Simulation summary

Pt₃ScCa₂Ge₄ (space group P-4m2, #115) by r2SCAN => Re(ε) at 633 nm 2.3, ε″(633 nm) 16
SiAlZrON glass (26.8 at.% Si, 6.1 at.% Al, 5.4 at.% Zr, 38.3 at.% O and 23.5 at.% N) by r2SCAN+rVV10 (remark: a learned potential made the glass) => Cahill-Pohl minimum thermal conductivity at 300 K 1.3 W/(m K), Cahill–Pohl κ_min(T → ∞) 1.6 W/(m K), longitudinal speed of sound 7.09 km/s, v_T 4.02 km/s
CrFeCs₂S₄ (space group Fddd, #70) by r2SCAN + spin-orbit coupling => magnetocrystalline anisotropy coefficient 0.013 MJ/m³, MAE 0.0092 meV per magnetic atom
CaMnFeSi2 (space group I-4m2) by r2SCAN => rigidity modulus 63.1 GPa, elastic modulus 152 GPa, negative ratio of transverse to axial strain 0.20, mass density 4.20 g/cm³, K 84.6 GPa, universal anisotropy index (5G_V/G_R + K_V/K_R − 6) 0.25
W₂CaSrO₈ (space group P2, #3) by LDA => hole effective mass m_h* harmonically averaged over directions 1.934 mₑ, ΔH_mix relative to SrWO₄ (P2/c) and CaWO₄ (P2/c) 9.430 meV atom⁻¹
CuSbOSe (space group Aem2), (110) surface, ending in Sb over Se, from the bulk band edges by HSE06 => CBM depth below vacuum 3.84 eV
CsInPo2 (space group I4/mcm) by r2SCAN+rVV10 => energy above the convex hull 0.0 meV atom⁻¹, cohesive energy of the solid 2.83 eV atom⁻¹, mass density 6.73 g/cm³, ΔE_f with SOC -0.684 eV atom⁻¹
ordered SrS₀.₂₅Se₀.₇₅ (space group R-3m, #166) by GW (G₀W₀@r2SCAN) => calculated VBM–CBM gap 3.75 eV
Im-3m Cr(100) on Fm-3m LiH(100) by r2SCAN+rVV10 => closest atomic contact across the interface 1.89 Å, interface dipole barrier 2.47 eV
luzonite Ga3AlAs4 (space group P-43m) by r2SCAN+rVV10 => atomic volume 22.6 Å3/atom
BiSrBaI (space group R3m, #160) by r2SCAN+rVV10 => rigidity modulus 14 GPa, elastic modulus 34 GPa
SnCa₄S₅ (space group I4, #79), holes by r2SCAN + spin-orbit coupling => thermopower S with 1e+18 carriers/cm³ at 900 K 675 uV/K, thermopower S with 1e+19 carriers/cm³ at 900 K 476 uV/K, thermopower S with 1e+20 carriers/cm³ at 900 K 276 uV/K, thermopower S with 1e+21 carriers/cm³ at 900 K 62 uV/K